Calculated properties

Within DFT (r2SCAN), tetragonal La₂AgGa₁₀ [#139] is found to have a cell volume per atom of 20.0 Å³ per atom. Within r2SCAN+rVV10, rhombohedral RbK₂TlBr₆ [#146] is found to have a m_h* (ab plane) of 20 m₀ and a hole effective mass along the c axis of 24 m₀. tetragonal Co₃Ni₅ [#123] was studied in DFT (LDA), where its DOS within ~0.2 eV of E_F equals 1.012 states/eV per atom, its spin polarization around the Fermi energy equals -69.04 %, its largest single-site spin moment (m_max) equals 1.642 μ_B and its m_L (most magnetic element) equals 0.055 μ_B. La5GeSe4 [I4/m] was studied in DFT (r2SCAN) (remark: 93% if the elements aren't told apart), where its area fraction of the dominant facet family in the Wulff shape equals 58 %. Within r2SCAN+U, monoclinic FeTaO₄ [#12] is found to have a shear modulus of 65.0 GPa, a tensile modulus of 175 GPa, a Poisson ratio of 0.34, a ρ of 6.51 g/cm^3, a bulk modulus of 187 GPa and a universal anisotropy index A^U of 0.68. Within hybrid DFT (HSE06), NaPSe3 [C2/m] is found to have a minimum nearest-neighbour distance of 2.133 angstrom. Within r2SCAN+U, BaMgNiF6 [P-31c] is found to have a Mg quadrupolar coupling constant C_Q (absolute value) of 0.770 MHz, a highest NQR transition frequency for Mg of 0.231 MHz, a nickel electric field gradient (V_zz) of 0.54 ×10²¹ V/m², a (V_xx − V_yy)/V_zz at the Ni site of 0.00, a Ni quadrupolar coupling constant C_Q (absolute value) of 2.12 MHz and a highest NQR transition frequency for Ni of 1.06 MHz. a ZrN (100) (Fm-3m)/Cr₂AlC (0001) (P6₃/mmc) stack was studied in r2SCAN+rVV10, where its W_sep equals 2.88 J m-2, its d_min (film–substrate) equals 2.23 angstrom and its ΔΦ (ZrN relative to Cr₂AlC) equals -2.54 eV. a Mg₃P₂ (100) (Ia-3)/BaTiO₃ (100) (P4mm) stack was studied in r2SCAN+rVV10, where its W_sep equals 0.88 J m-2, its d_min (film–substrate) equals 2.01 angstrom and its interface dipole potential step ΔV equals -0.28 eV. Within DFT (r2SCAN), orthorhombic MgSn₂O₂(PO₄)₂ [#43] is found to have a magnesium electric field gradient (V_zz) of -3.26 ×10²¹ V/m², a (V_xx − V_yy)/V_zz at the Mg site of 0.23, a Mg quadrupolar coupling constant C_Q (absolute value) of 15.7 MHz, a highest NQR transition frequency for Mg of 4.66 MHz, a tin electric field gradient (V_zz) of -19.7 ×10²¹ V/m² and a (V_xx − V_yy)/V_zz at the Sn site of 0.19. A substitutional N impurity at the O site (NO) in tetragonal CaCrO₄ [#141] was studied in hybrid DFT (HSE06), where its (3+/2+) defect level above the top of the valence band equals 0.93 eV, its (3+/2+) defect level below the bottom of the conduction band equals 2.77 eV, its (0/−) defect level above the top of the valence band equals 2.36 eV and its (0/−) defect level below the bottom of the conduction band equals 1.33 eV. Within r2SCAN with HSE06 band edges, Mg vacancy in AgMg2InS4 [I-42m] (remark: further charges may be stable) is found to have a (−/2−) defect level above the top of the valence band of 1.58 eV and a (−/2−) defect level below the bottom of the conduction band of 1.24 eV. a ZrB₂ (10-11) (P6/mmm)/MgF₂ (110) (P4₂/mnm) stack was studied in r2SCAN+rVV10, where its d_min (film–substrate) equals 2.27 angstrom and its interface dipole potential step ΔV equals -0.10 eV. Within BEEF-vdW, tetragonal BiSeO [#139] is found to have a theoretical minimum direct energy gap of 0.669 eV. tetragonal Ni₂CuAl [#123] was studied in DFT-PBEsol, where its Debye characteristic temperature from elastic data equals 510.9 K. The B-H pair (B(C)–Hᵢ) in 3C-SiC [#216] was studied in DFT (r2SCAN), where its (+/0) defect level above the top of the valence band equals -0.12 eV.